Calculated properties

Q: What does r2SCAN give for MgIn₃Ga₄ in C2/m, monoclinic?
A: The partial DOS of In 5s states at EF per eV and In atom is 0.093, the partial DOS of In 5p states at EF per eV and In atom is 0.33, the partial DOS of Ga 4s states at EF per eV and Ga atom is 0.10 and the partial DOS of Ga 4p states at EF per eV and Ga atom is 0.34.